Crystal, Space group, Method, Result
TlVW₂O₈, "P-3m1, No. 164", r²SCAN+U shifted to the HSE06 gap, refractive index perpendicular to the c axis at 589 nm 1.94; c-axis refractive index at 589 nm 1.96
Ba2IrO4, P4/mmm, DFT (r2SCAN), volume per atom 19.2 Å³ per atom
C7H13N3O3, P-1, hybrid DFT (HSE06), calculated bandgap energy 6.29 eV
MgAgZn, P-6m2, DFT (r2SCAN), Vzz at the Zn nucleus 6.09 ×10²¹ V/m²; (Vxx − Vyy)/Vzz at the Zn site 0.00; magnitude of e²qQ/h at the Zn site 18.0 MHz; frequency of the uppermost Zn NQR line 5.39 MHz
ZrTe2, P63mc, mBEEF, calculated bandgap energy 0.00 eV
Cs₃K, "P6₃/mmc, No. 194", r²SCAN+rVV10, shear modulus G 1 GPa; E 2 GPa
C₆H₁₂Br₂N₄NiO₂, "P2₁/c, No. 14", r²SCAN+rVV10, energy above the ground-state hull 145 meV per atom; E_coh per atom 4.35 eV per atom; theoretical density 2.20 g/cc
Nb₄Rh, "R-3m, No. 166", hybrid DFT (HSE06), electronic DOS in a window of about ±0.2 eV centered on the Fermi energy 0.595 states/eV per atom